{"compound": "HgTlAt", "space_group": "P4/nmm", "method": "r2SCAN+rVV10", "unit cell volume (Z = 2) [Å³]": 214.5}
{"compound": "YCrO3", "space_group": "Pnma", "method": "r2SCAN+rVV10", "volume of the unit cell [Å³]": 216.6, "number of formula units Z": 4, "volume per atom [Å³]": 10.83}
{"compound": "V2Ir3Hg", "space_group": "P4/mmm", "method": "DFT-PBEsol", "unit-cell volume [Å³]": 87.95, "number of formula units Z": 1}
{"compound": "LiScRu2O6", "space_group": "I-42m", "method": "SevenNet-l3i5 (machine-learned potential)", "conventional cell volume (20 atoms) [Å³]": 221.7, "volume per atom [Å³]": 11.08}
{"compound": "orthorhombic CaSnO3", "method": "PBE+D3", "cell volume [Å³]": 250.8, "number of formula units Z": 4}
{"compound": "LiBePS4", "space_group": "I-4", "method": "DFT-r2SCAN", "unit-cell volume [Å³]": 268.7, "number of atoms in the cell": 14, "volume per atom [Å³]": 19.19}
{"compound": "Ga4GeTe7", "space_group": "P-3m1", "method": "r2SCAN+rVV10", "volume of the unit cell (12 atoms) [Å³]": 327.1, "volume per atom [Å³]": 27.26}
{"compound": "Ti4Si3Ge", "space_group": "Cm", "method": "DFT (LDA)", "unit-cell volume [Å³]": 230.2, "number of formula units Z": 2, "volume per atom [Å³]": 14.38}